At the r2SCAN+SOC level, AuScSrTe3 (space group P2_1/m, monoclinic) (remark: The undoped crystal's own electrons and holes change the coefficient by 10 μV/K or more up to 10¹⁹ per cm³ at 600 K and up to 10¹⁹ at 900 K, and the second set's often at heavier doping and lower temperature too. Those values hang on the gap, and on giving electrons and holes the same relaxation time. r2SCAN usually makes a gap too narrow. HSE06 gives these bands a gap of 0.57 eV) shows an undoped electrical conductivity over relaxation time along the best-conducting direction at room temperature of 0.027 ×10¹⁸ per Ω m s, an undoped electrical conductivity over relaxation time along the best-conducting direction at 600 K of 0.62 ×10¹⁸ per Ω m s, an undoped electrical conductivity over relaxation time along the best-conducting direction at 900 K of 2.2 ×10¹⁸ per Ω m s, an undoped electrical conductivity normalised by relaxation time τ (second principal axis, 300 K) of 0.013 ×10¹⁸ per Ω m s, an undoped electrical conductivity normalised by relaxation time τ (second principal axis, 600 K) of 0.33 ×10¹⁸ per Ω m s and an undoped electrical conductivity normalised by relaxation time τ (second principal axis, 900 K) of 1.2 ×10¹⁸ per Ω m s. According to r²SCAN, Ni14VZn (space group P4/mmm, tetragonal) has a number of 3d electrons per vanadium atom in filled states of 3.9, a band center ε_3d − EF of occupied V states of -2.67 eV, a number of 3d electrons per nickel atom in filled states of 8.8, a band center ε_3d − EF of occupied Ni states of -2.26 eV, a number of 3d electrons per zinc atom in filled states of 10 and a band center ε_3d − EF of occupied Zn states of -7.37 eV. At the HSE level, HgMg2Te6Zn3 (space group P3m1, trigonal) shows a theoretical largest energy gap near the Fermi level of 1.462 eV and a theoretical HOMO-LUMO gap of 1.462 eV. At the r2SCAN+rVV10 level, RbNaCeBr6 (space group P-31c) shows an EFG tensor eigenvalue Vzz for Rb of 0.20 ×10²¹ V/m², a η of the EFG at Rb of 0.00, an unsigned quadrupole coupling constant (QCC) of Rb of 0.661 MHz, a position of the highest-frequency peak in the rubidium NQR spectrum of 0.331 MHz, an EFG tensor eigenvalue Vzz for Na of 0.03 ×10²¹ V/m² and a η of the EFG at Na of 0.00. According to r²SCAN, InIrRhTi (space group I-4m2, tetragonal) has a ρλ along the worst axis of 88.1 ×10⁻¹⁶ Ω m². At the r2SCAN+U, under hydrostatic pressure level, MoO6V3 (space group R3, rhombohedral) shows a bulk modulus under hydrostatic pressure of 216.1 GPa. At the r²SCAN level, LiNd3S7Si (space group P6_3, hexagonal) shows a volume per atom of 22 Å³ per atom. According to r²SCAN, LiNbO2 (space group P63/mmc) has an unsigned quadrupole coupling constant (QCC) of Nb of 25.2 MHz, a position of the highest-frequency peak in the niobium NQR spectrum of 4.21 MHz, an EFG tensor eigenvalue Vzz for O of -1.78 ×10²¹ V/m², a η of the EFG at O of 0.00, an unsigned quadrupole coupling constant (QCC) of O of 1.10 MHz and a position of the highest-frequency peak in the oxygen NQR spectrum of 0.330 MHz. According to r2SCAN+SOC, conduction electrons in Ba3CaO6Pd (space group R-3c, rhombohedral) (remark: The electrons are so heavy that they may hop rather than move in bands, which the calculation assumes) has a Seebeck coefficient at room temperature and a carrier concentration of 1e+18 cm⁻³ of -757 μV K⁻¹, a Seebeck coefficient at room temperature and a carrier concentration of 1e+19 cm⁻³ of -558 μV K⁻¹, a Seebeck coefficient at room temperature and a carrier concentration of 1e+20 cm⁻³ of -361 μV K⁻¹ and a Seebeck coefficient at room temperature and a carrier concentration of 1e+21 cm⁻³ of -171 μV K⁻¹. According to GGA-PBEsol, a (100)-oriented surface of LaPd2Sb2 (space group P4/nmm, tetragonal) (4.6 Å thin film) has a specific surface energy of 0.8 J m⁻². According to r2SCAN with HSE06 band edges, the N_i defect in ordered In0.75Al0.25N (space group Cm, monoclinic) (equilibrated with the crystal's decomposition phases) has a formation energy at the VBM for charge state 0 of 2.96 eV. According to HSE, AgS4SnTi (space group Imma, orthorhombic) has a theoretical E_gap of 0.9 eV. At the PET-OMAD-S (machine-learned potential) level, Al6As3GaSb4 (space group R3m, rhombohedral) (biaxial ε∥ = +1.5%, (0001) plane) shows an E_strained − E_unstrained of 4.275 meV per atom and a ⟨σ∥⟩ (tension positive) of 1.701 GPa. At the r²SCAN level, a Re3B contact on GaN(0001) shows an interface energy per unit area of 2.87 J m⁻². According to r2SCAN+rVV10, BiLa4Te3 (space group Cmmm, orthorhombic) has a plasma frequency ωp of 3.97 eV, a Fermi velocity vF (rms) of 6.03 ×10⁵ m/s, a bulk resistivity × electron mean free path of 19.6 ×10⁻¹⁶ Ω m², a smallest intraband plasma frequency of 3.96 eV, a maximum plasma energy ħω_p of 3.99 eV and a ρλ product along the best axis of 19.4 ×10⁻¹⁶ Ω m². According to r²SCAN, Cu2O4Ti (space group P2/m, monoclinic) has a density of 5.31 g cm⁻³ and a cohesive energy per atom of 5.19 eV/atom.